Simulation summary

CuNiSbS3 [P212121], Sb on Ni's site, in the growth that favours it most / r2SCAN with HSE06 band edges (remark: further charges may be stable) / formation energy at the VBM for charge state +1 0.38 eV
Ga3O7P [R3m, #160], native O interstitial, in the growth environment that most promotes this defect / r2SCAN with HSE06 band edges / formation energy at the VBM for charge state +2 1.72 eV / formation energy at the VBM for charge state +1 2.23 eV / formation energy at the VBM for charge state 0 4.05 eV / formation energy at the VBM for charge state -1 6.98 eV / formation energy at the VBM for charge state -2 10.01 eV
epsilon-V4Ag2O11, native O interstitial, chemical potentials set by the host's decomposition products / r2SCAN with HSE06 band edges (remark: further charges may be stable) / formation energy at the VBM for charge state +1 0.95 eV / formation energy at the VBM for charge state 0 1.98 eV / formation energy at the VBM for charge state -2 5.50 eV
Bi2Se2S [Pnma, #62], substitutional Sn on the Bi site, Wyckoff 4c, x = 0.01, y = 0.25, z = 0.17, in the chemical potential limit that most favors the defect / r2SCAN+rVV10 with HSE06 band edges (remark: further charges may be stable) / formation energy at the VBM for charge state +1 0.01 eV / formation energy at the VBM for charge state 0 0.69 eV / formation energy at the VBM for charge state -1 1.34 eV
Sr2BaF6 [I4/mmm, #139], native Sr interstitial, in the growth environment that most promotes this defect / r2SCAN with HSE06 band edges (remark: further charges may be stable) / formation energy at the VBM for charge state +2 -11.16 eV
Ga3InN4 [Cm, #8], substitutional Si on the Ga site, lattice site 2a (0.5 0 0.5), host decomposition products as atomic reservoirs / r2SCAN with HSE06 band edges (remark: further charges may be stable) / formation energy at the VBM for charge state +1 -1.56 eV / formation energy at the VBM for charge state 0 0.60 eV
chalcopyrite AlCuTe2, Al vacancy defect, in the growth environment that most promotes this defect / r2SCAN+rVV10 with HSE06 band edges (remark: further charges may be stable) / formation energy at the VBM for charge state -3 3.90 eV
NdB3O6 [C2/c, #15], substitutional F on the O site, Wyckoff position 8f (0.2, 0.41, 0.5), at the chemical potential limit most favorable to the defect / r2SCAN with HSE06 band edges / formation energy at the VBM for charge state +1 -3.12 eV / formation energy at the VBM for charge state 0 2.41 eV / formation energy at the VBM for charge state -1 6.85 eV
HgNO4H [P2_1/c, #14], O vacancy defect, 4e (0.44, 0.2, 0.5), μ_i from equilibrium with the host's decomposition phases / r2SCAN+rVV10 with HSE06 band edges (remark: further charges may be stable) / formation energy at the VBM for charge state +2 -0.55 eV / formation energy at the VBM for charge state +1 -0.19 eV / formation energy at the VBM for charge state 0 1.22 eV
SbAsTeSe2 [R3m], Tm on Sb's site, in the growth that favours it most / r2SCAN+rVV10 with HSE06 band edges / formation energy at the VBM for charge state 0 0.15 eV
CoPSe [Pbca, #61], substitutional I on the Se site, in the growth environment that most promotes this defect / r2SCAN with HSE06 band edges (remark: further charges may be stable) / formation energy at the VBM for charge state +1 1.84 eV / formation energy at the VBM for charge state 0 3.27 eV
antifluorite Na2Se, substitutional vanadium on the Na site, in the growth environment that most promotes this defect / r2SCAN+rVV10 with HSE06 band edges / formation energy at the VBM for charge state +3 -1.19 eV / formation energy at the VBM for charge state +2 -1.69 eV / formation energy at the VBM for charge state +1 -0.57 eV / formation energy at the VBM for charge state 0 2.24 eV
BaCa2MgSi2O8 [P-3], Li on Mg's site, in the growth that favours it most / r2SCAN with HSE06 band edges (remark: further charges may be stable) / formation energy at the VBM for charge state -1 2.83 eV
monoclinic WO3 [P2_1/c, #14], interstitial H, in the growth environment that most promotes this defect / r2SCAN with HSE06 band edges / formation energy at the VBM for charge state +1 -2.46 eV / formation energy at the VBM for charge state 0 0.44 eV / formation energy at the VBM for charge state -1 3.79 eV
Al2K3As3 [P2_1/m, #11], K vacancy defect, Wyckoff position 2e (0.36, 0.25, 0.93), at the chemical potential limit most favorable to the defect / r2SCAN+rVV10 with HSE06 band edges (remark: further charges may be stable) / formation energy at the VBM for charge state 0 0.76 eV / formation energy at the VBM for charge state -1 0.95 eV
Be2SnGeAs4 [I-4], Fe on Sn's site, in the growth that favours it most / r2SCAN with HSE06 band edges (remark: further charges may be stable) / formation energy at the VBM for charge state -1 1.53 eV / formation energy at the VBM for charge state -2 2.55 eV / formation energy at the VBM for charge state -3 4.39 eV